When β-MoB$_2$ (space group #166) is calculated with DFT-r2SCAN, the Re(ε) at 633 nm is -0.45 and the dielectric loss factor ε″ at 633 nm wavelength is 17.
We ran DFT-r2SCAN on hexagonal Zr$_6$AgTe$_2$ (space group #189) and found that its Re(ε) at 633 nm is 1.2 and its dielectric loss factor ε″ at 633 nm wavelength is 21.